{"compound": "orthorhombic Ni-Ag compound Ni3Ag", "space_group": "Cmmm", "method": "MACE-MPA-0 (machine-learned potential)", "unit cell volume [Å³]": 101.1, "number of formula units Z": 2}
{"compound": "elpasolite LuLiCs2Cl6", "method": "HSE06", "unit cell volume [Å³]": 1156, "number of formula units Z": 4}
{"compound": "Sr2Ni2Cu", "space_group": "R-3m", "method": "r2SCAN+rVV10", "conventional cell volume (hexagonal axes) [Å³]": 386.8, "number of formula units Z": 3, "volume per atom [Å³]": 25.79}
{"compound": "rhombohedral InRhTe2 (indium rhodium telluride)", "space_group": "R-3m", "method": "MACE-MPA-0 (machine-learned potential)", "unit cell volume (hexagonal axes, 12 atoms) [Å³]": 374.4}
{"compound": "monoclinic Pd4AuB (palladium gold boride)", "space_group": "C2/c", "method": "r2SCAN", "unit cell volume (Z = 4) [Å³]": 342.5}
{"compound": "rhombohedral CdHgTeSe", "space_group": "R3m", "method": "HSE06+D3", "cell volume (hexagonal axes, 12 atoms) [Å³]": 368.3}
{"compound": "tetragonal Pd-Au-Cu compound Pd5AuCu2", "space_group": "I4/mmm", "method": "r2SCAN+SOC", "unit cell volume [Å³]": 231.1, "number of atoms in the cell": 16, "volume per atom [Å³]": 14.44}
{"compound": "tetragonal ZnIn2SnAs4 (zinc indium tin arsenide)", "space_group": "I-42m", "method": "r2SCAN", "unit cell volume [Å³]": 430.0, "number of formula units Z": 2, "volume per atom [Å³]": 26.88}
{"compound": "HfTiB4", "space_group": "P6/mmm", "method": "PBEsol", "volume of the conventional unit cell [Å³]": 54.36, "number of formula units Z": 1}
{"compound": "rhombohedral In-Zn compound InZn2", "space_group": "R-3m", "method": "HSE12s", "unit cell volume (hexagonal axes) [Å³]": 194.9, "number of atoms in the cell": 9, "volume per atom [Å³]": 21.65}
{"compound": "Mn3Si", "space_group": "Fm-3m", "method": "MACE-MPA-0 (machine-learned potential)", "volume of the unit cell (16 atoms) [Å³]": 174.1, "volume per atom [Å³]": 10.88}
{"compound": "triclinic SnGe2SiO8", "space_group": "P-1", "method": "r2SCAN+D3(BJ)", "volume of the conventional unit cell [Å³]": 113.8, "number of formula units Z": 1}
{"compound": "rhombohedral Ta2WN3 (tantalum tungsten nitride)", "space_group": "R32", "method": "PBEsol", "unit cell volume (hexagonal axes, 18 atoms) [Å³]": 187.6, "volume per atom [Å³]": 10.42}
{"compound": "CsAgFeTe2", "space_group": "I-4m2", "method": "r2SCAN+rVV10", "unit cell volume [Å³]": 310.5, "number of formula units Z": 2}
{"compound": "trigonal B3P2N", "space_group": "P3m1", "method": "HSE06", "unit cell volume (Z = 2) [Å³]": 115.8}
{"compound": "Ag8GeTe6", "space_group": "P1", "method": "r2SCAN+rVV10", "volume of the conventional unit cell [Å³]": 383.2, "number of atoms in the cell": 15}
{"compound": "MoTaW4", "space_group": "Cmmm", "method": "PET-OMAD-S (machine-learned potential)", "volume of the conventional unit cell [Å³]": 191.1, "number of atoms in the cell": 12}
{"compound": "orthorhombic Ta-Ni-Pt compound Ta6Ni3Pt", "space_group": "Amm2", "method": "PBEsol", "remark": "doubtful: it relaxed to a cell whose proportions differ from the given one's by over 8%", "cell volume V [Å³]": 306.2, "number of formula units Z": 2, "volume per atom [Å³]": 15.31}
{"compound": "ErAG (Al5Er3O12)", "method": "LAK", "volume of the conventional unit cell (160 atoms) [Å³]": 1730}
{"compound": "tetragonal Au-Cu compound Au5Cu3", "space_group": "P4/mmm", "method": "r2SCAN", "volume of the conventional unit cell [Å³]": 122.4, "number of atoms in the cell": 8, "volume per atom [Å³]": 15.30}
{"compound": "Mn3Sn", "space_group": "P63/mmc", "method": "PBE", "volume of the unit cell [Å³]": 110.8, "number of atoms in the cell": 8}
{"compound": "tetragonal V2O2Te", "space_group": "I4_1md", "method": "PBEsol", "unit cell volume (Z = 4) [Å³]": 304.7}
{"compound": "tetragonal HfGeO4", "space_group": "I4_1/a", "method": "HSEsol", "unit cell volume (24 atoms) [Å³]": 241.9}
{"compound": "orthorhombic Pt-Ag-Ni-Al compound PtAgNiAl", "space_group": "Pmmm", "method": "PET-OMat-S (machine-learned potential)", "unit cell volume (4 atoms) [Å³]": 57.30, "volume per atom [Å³]": 14.33}